First-principles data

At the r²SCAN level, GeNb4Se8 (No. 194) shows a density of states at the Fermi level of 0.35 per eV per atom.